Calculations on WSi2N4 on Bi2Te2Se with HSE06 with r2SCAN's spin-orbit shift yield a computed energy gap of WSi2N4 of 2.73 eV.